compound & symmetry & functional & net spin moment [Bohr magnetons per atom] \\
\hline
ordered YTe$_{0.2}$Se$_{0.8}$ & C2/m & r2SCAN+rVV10 & 0.0 \\
TaCo$_{2}$Ni & P4/mmm & r2SCAN meta-GGA & 0.2 \\
BaCr5Se8 & C2/m & r2SCAN meta-GGA & 1.1 \\
In$_{4}$Bi$_{3}$P & P-43m & r2SCAN+rVV10 & 0.0 \\